Formula, Space group, Theory, Result
chalcopyrite AgAlTe2, -, r2SCANh, volume of the unit cell 490.1 Å³; number of formula units Z 4
rutile GeO2, -, HSE06, volume of the conventional unit cell (6 atoms) 55.62 Å³; volume per atom 9.270 Å³
AsNpTe, P4/nmm, BEEF-vdW, cell volume V (Z = 2) 156.8 Å³
Pd2YZr, Amm2, PBEsol, unit-cell volume 159.1 Å³; number of atoms in the cell 8
Cs2Ge2Ir8MgSc5, I4/mmm, r2SCAN+rVV10, cell volume 714.2 Å³; number of formula units Z 2; volume per atom 19.84 Å³
FePdZr2, P4/mmm, r2SCAN, unit cell volume (4 atoms) 70.28 Å³; volume per atom 17.57 Å³
Ba8Bi3Br4Sb, R-3m, r2SCAN+rVV10, "unit cell volume (hexagonal axes, 48 atoms) 2022 Å³"
K5Mo4Nb4O24Sr3, C2, PBEsol, conventional cell volume (80 atoms) 992.8 Å³
GeSSe, Cc, PET-MAD-S 1.6 (machine-learned potential), volume of the conventional unit cell 314.7 Å³; number of atoms in the cell 12
SbSiTa, P4/nmm, r2SCAN, unit cell volume (Z = 2) 109.1 Å³; volume per atom 18.19 Å³
ilmenite KO3Sb, -, r2SCAN, unit cell volume (hexagonal axes) 461.7 Å³; number of formula units Z 6
LiCuNp2O2Se2, P-4m2, r2SCAN, unit-cell volume 138.3 Å³; number of formula units Z 1
I6Se2Sn5, C2/m, r2SCAN+rVV10, cell volume 919.0 Å³; number of atoms in the cell 26
LiUO2(PO4)·4H2O, P4/n, r2SCAN+rVV10, volume of the unit cell (42 atoms) 424.6 Å³
geikielite (MgO3Ti), -, r2SCAN, "cell volume (hexagonal axes, 30 atoms) 307.0 Å³"
Cu2S4SnZn, I-4, PET-MAD-S 1.6+D3(BJ) (machine-learned potential), volume of the conventional unit cell 312.5 Å³; number of formula units Z 2